According to GGA-PBEsol, tetragonal Li4K4Te3S (space group I4mm, no. 107) has a ρ_calc of 3.038 g/cm³, a mean nearest-neighbor separation of 2.884 Å, a cell length a of 6.613 Å, a unit cell dimension c of 14.97 Å, a mean separation ⟨d⟩ between tellurium and its 4 closest neighbors of 2.837 Å and a mean separation ⟨d⟩ between sulfur and its 4 closest neighbors of 2.502 Å. At the r²SCAN level, tetragonal BeMn4V2B2 (space group I4/mcm, no. 140) shows a ρ_calc of 6.34 g/cm³, an energy above the convex hull of competing phases of 150 meV per atom, a crystal binding energy relative to isolated atoms of 4.57 eV atom⁻¹ and a Fermi-level density of states of 0.43 per eV per atom.